First-principles data

[r²SCAN] tetragonal RaMn2As2 (I4/mmm, No. 139): B_0 = 49 GPa
[r²SCAN] monoclinic YTi2TaO8 (C2/m, No. 12): B_0 = 148 GPa
[r²SCAN] orthorhombic Rb4NbInP4 (I222, No. 23): B_0 = 24 GPa
[SevenNet-0 (machine-learned potential)] tetragonal Nb8V (I4/mmm, No. 139): B_0 = 175 GPa
[r2SCAN+U] LiNiNbO4 (P4322): B_0 = 123 GPa
[SevenNet-l3i5 (machine-learned potential)] monoclinic MgH4O2I2 (C2/m, No. 12): B_0 = 17 GPa
[r²SCAN] SrZn3Al4 (P4/mmm): B_0 = 68 GPa
[r²SCAN] orthorhombic Sc3S4 (Cmmm, No. 65): B_0 = 78 GPa
[LDA] SnSiS2Se2 (C2): B_0 = 23 GPa
[PET-OMat-S (machine-learned potential)] trigonal Cd2HgS2Te (P3m1, No. 156): B_0 = 44 GPa
[GGA-PBEsol] trigonal ZnGaAl (P3m1, No. 156): B_0 = 74 GPa
[r²SCAN] monoclinic WNi2Rh6 (C2/m, No. 12): B_0 = 270 GPa